Simulation summary

compound	symmetry	method	calculated least direct gap slope with log volume [eV]	log moment slope with log volume	hydrostatic bulk modulus [GPa]
rhombohedral Zn2InCr3S8	R-3m, no. 166	r²SCAN	2.40	0.40	89.5
monoclinic C14H14MnN10	P2_1/c, no. 14	r2SCAN+rVV10	1.72	-0.04	14.8
monoclinic Cu2O(SeO4)	C2/m, no. 12	r²SCAN	-1.18	0.07	66.1